r²SCAN predicts that AuBe₁₂ (No. 139) has a states at the Fermi level of 0.23 per eV per atom.
r²SCAN gives Ti₃GeCN (No. 164) a states at the Fermi level of 0.34 per eV per atom.
r²SCAN gives Pd₂PtSn₂ (No. 36) a states at the Fermi level of 0.34 per eV per atom.
r²SCAN predicts that Ca₃Pd₄Al₄ (No. 71) has a states at the Fermi level of 0.39 per eV per atom.
r²SCAN predicts that Pd₇Cu₄Ag (No. 12) has a states at the Fermi level of 0.71 per eV per atom.
r²SCAN predicts that CoNi2Pt (P4/mmm) has a states at the Fermi level of 0.90 per eV per atom.
r²SCAN+rVV10 predicts that Sr₃Sb (No. 62) has a states at the Fermi level of 0.33 per eV per atom.
r²SCAN gives YPd (No. 62) a states at the Fermi level of 0.66 per eV per atom.
r²SCAN gives Ca₂ZrNbN₄ (No. 10) a states at the Fermi level of 0.22 per eV per atom.
r²SCAN gives La₂Co₂Cl (No. 187) a states at the Fermi level of 0.60 per eV per atom.
r²SCAN+rVV10 predicts that Y₈P₃Te₄Se (No. 166) has a states at the Fermi level of 0.32 per eV per atom.
r²SCAN+rVV10 predicts that ordered Hg₀.₅Cd₀.₅Po (No. 160) has a states at the Fermi level of 0.010 per eV per atom.
r²SCAN gives MgPd₆Te (No. 123) a states at the Fermi level of 0.54 per eV per atom.
r²SCAN gives Pd2PtAg (Cmmm) a states at the Fermi level of 1.02 per eV per atom.
r²SCAN predicts that Y₂RuCu₃Ga₄ (No. 115) has a states at the Fermi level of 0.38 per eV per atom.
r²SCAN gives Mg₈PdBi₂ (No. 12) a states at the Fermi level of 0.26 per eV per atom.
r²SCAN gives PdTi₆N₄ (No. 63) a states at the Fermi level of 0.44 per eV per atom.
r²SCAN gives Mg₄PdAl (No. 97) a states at the Fermi level of 0.29 per eV per atom.
r²SCAN gives LaRhIrSb₂ (No. 129) a states at the Fermi level of 0.59 per eV per atom.
r²SCAN predicts that Ba₃Zn₉In₂ (No. 71) has a states at the Fermi level of 0.46 per eV per atom.
r²SCAN+rVV10 predicts that Ba2PtAu3Sb4 (P-4m2) has a states at the Fermi level of 0.39 per eV per atom.
r²SCAN gives InNb6S8 (P-3) a states at the Fermi level of 0.19 per eV per atom.
r²SCAN gives Ba₂PtSn₃ (No. 25) a states at the Fermi level of 0.45 per eV per atom.
r²SCAN predicts that V₆RhSi (No. 200) has a states at the Fermi level of 1.14 per eV per atom.
r²SCAN predicts that Co₂Zn₃Ga₇ (No. 15) has a states at the Fermi level of 0.36 per eV per atom.
r²SCAN gives YSbS (I4/mmm) a states at the Fermi level of 0.084 per eV per atom.
r²SCAN predicts that 413 MAX phase AlTi₄N₃ has a states at the Fermi level of 0.15 per eV per atom.
r²SCAN predicts that Mg₄NiBi (No. 15) has a states at the Fermi level of 0.37 per eV per atom.
r²SCAN predicts that CaLa₂Zn₂ (No. 127) has a states at the Fermi level of 0.87 per eV per atom.
r²SCAN+rVV10 gives SrGaBi₂ (No. 129) a states at the Fermi level of 0.31 per eV per atom.
r²SCAN predicts that Y₂PtCu₃Ge₄ (No. 115) has a states at the Fermi level of 0.31 per eV per atom.
r²SCAN predicts that InAl2SnS6 (C2/c) has a states at the Fermi level of 0.20 per eV per atom.